First-principles data

compound	space group	functional	remark	result
cubic TiPtSi	F-43m, #216	HSE06 with spin–orbit coupling	-	equilibrium electron-hole pair density of the undoped crystal at 900 K 2.1e+16 cm^-3
TiSi2-type RuAl2	-	HSE06 with spin–orbit coupling	-	equilibrium electron-hole pair density of the undoped crystal at room temperature 2.2e+14 cm^-3; equilibrium electron-hole pair density of the undoped crystal at 600 K 1.8e+17 cm^-3; equilibrium electron-hole pair density of the undoped crystal at 900 K 2.4e+18 cm^-3
monoclinic Ca3Ge2As4	P21/c, #14	r²SCAN with spin–orbit coupling	The undoped crystal's own electrons and holes change the coefficient by 10 μV/K or more up to 10¹⁸ per cm³ at 900 K, and the second set's often at heavier doping and lower temperature too. Those values hang on the gap, and on giving electrons and holes the same relaxation time. r2SCAN usually makes a gap too narrow. In the DFT code and without spin-orbit coupling, HSE06 gives these bands a gap of 1.22 eV	equilibrium electron-hole pair density of the undoped crystal at 600 K 1.1e+16 cm^-3; equilibrium electron-hole pair density of the undoped crystal at 900 K 4.3e+17 cm^-3
hexagonal Ca6AlN5	P63/mcm, #193	r²SCAN with spin–orbit coupling	The undoped crystal's own electrons and holes change the coefficient by 10 μV/K or more up to 10¹⁹ per cm³ at 900 K, and the second set's often at heavier doping and lower temperature too. Those values, of which some even have their sign reversed, hang on the gap, and on giving electrons and holes the same relaxation time. r2SCAN usually makes a gap too narrow	equilibrium electron-hole pair density of the undoped crystal at 600 K 1.4e+16 cm^-3; equilibrium electron-hole pair density of the undoped crystal at 900 K 6.2e+17 cm^-3
trigonal CdZnSe2	P3m1, #156	r²SCAN with spin–orbit coupling	-	equilibrium electron-hole pair density of the undoped crystal at 600 K 1.9e+14 cm^-3; equilibrium electron-hole pair density of the undoped crystal at 900 K 1.7e+16 cm^-3
tetragonal CsAuCl3 perovskite	I4/mmm	r²SCAN with spin–orbit coupling	The undoped crystal's own electrons and holes change the coefficient by 10 μV/K or more up to 10¹⁸ per cm³ at 600 K and up to 10¹⁹ at 900 K, and the second set's often at heavier doping and lower temperature too. Those values, of which some even have their sign reversed, hang on the gap, and on giving electrons and holes the same relaxation time. r2SCAN usually makes a gap too narrow. HSE06 gives these bands a gap of 0.94 eV	equilibrium electron-hole pair density of the undoped crystal at room temperature 1.3e+15 cm^-3; equilibrium electron-hole pair density of the undoped crystal at 600 K 6e+17 cm^-3; equilibrium electron-hole pair density of the undoped crystal at 900 K 6.2e+18 cm^-3
Ag2ScInO4	P-3m1	r²SCAN with spin–orbit coupling	The undoped crystal's own electrons and holes change the coefficient by 10 μV/K or more up to 10¹⁸ per cm³ at 900 K, and the second set's often at heavier doping and lower temperature too. Those values hang on the gap, and on giving electrons and holes the same relaxation time. r2SCAN usually makes a gap too narrow. HSE06 gives these bands a gap of 2.16 eV	equilibrium electron-hole pair density of the undoped crystal at 900 K 8.6e+16 cm^-3
monoclinic SrP3	C2/m, #12	r²SCAN with spin–orbit coupling	The undoped crystal's own electrons and holes change the coefficient by 10 μV/K or more up to 10¹⁹ per cm³ at 300 K, up to 10²⁰ at 600 K and up to 10²⁰ at 900 K, and the second set's often at heavier doping and lower temperature too. Those values hang on the gap, and on giving electrons and holes the same relaxation time. r2SCAN can close a real gap. HSE06 gives these bands a gap of 0.31 eV	equilibrium electron-hole pair density of the undoped crystal at room temperature 2.9e+18 cm^-3; equilibrium electron-hole pair density of the undoped crystal at 600 K 1.1e+19 cm^-3; equilibrium electron-hole pair density of the undoped crystal at 900 K 2.6e+19 cm^-3
β-SrSi2	I41/amd	r²SCAN with spin–orbit coupling	The undoped crystal's own electrons and holes change the coefficient by 10 μV/K or more up to 10²¹ per cm³ at 300 K, up to 10²¹ at 600 K and up to 10²¹ at 900 K, and the second set's often at heavier doping and lower temperature too. Those values, of which some even have their sign reversed, hang on the overlap, and on giving electrons and holes the same relaxation time. r2SCAN can close a real gap. HSE06 gives these bands no gap	equilibrium electron-hole pair density of the undoped crystal at room temperature 1.7e+21 cm^-3; equilibrium electron-hole pair density of the undoped crystal at 600 K 1.8e+21 cm^-3; equilibrium electron-hole pair density of the undoped crystal at 900 K 1.8e+21 cm^-3
orthorhombic BaAu2SnS4	I222, #23	r²SCAN with spin–orbit coupling	The undoped crystal's own electrons and holes change the coefficient by 10 μV/K or more up to 10¹⁸ per cm³ at 900 K, and the second set's often at heavier doping and lower temperature too. Those values hang on the gap, and on giving electrons and holes the same relaxation time. r2SCAN usually makes a gap too narrow. HSE06 gives these bands a gap of 1.46 eV	equilibrium electron-hole pair density of the undoped crystal at 600 K 2.1e+15 cm^-3; equilibrium electron-hole pair density of the undoped crystal at 900 K 1.1e+17 cm^-3
monoclinic SnP4	P21/c, #14	r²SCAN with spin–orbit coupling	The undoped crystal's own electrons and holes change the coefficient by 10 μV/K or more up to 10²⁰ per cm³ at 300 K, up to 10²⁰ at 600 K and up to 10²¹ at 900 K, and the second set's often at heavier doping and lower temperature too. Those values, of which some even have their sign reversed, hang on the overlap, and on giving electrons and holes the same relaxation time. r2SCAN can close a real gap. HSE06 gives these bands no gap	equilibrium electron-hole pair density of the undoped crystal at room temperature 2.9e+20 cm^-3; equilibrium electron-hole pair density of the undoped crystal at 600 K 3.8e+20 cm^-3; equilibrium electron-hole pair density of the undoped crystal at 900 K 5e+20 cm^-3
hexagonal CaCuP	P63/mmc, #194	HSE06 with spin–orbit coupling	-	equilibrium electron-hole pair density of the undoped crystal at room temperature 9.1e+15 cm^-3; equilibrium electron-hole pair density of the undoped crystal at 600 K 1.5e+18 cm^-3; equilibrium electron-hole pair density of the undoped crystal at 900 K 1e+19 cm^-3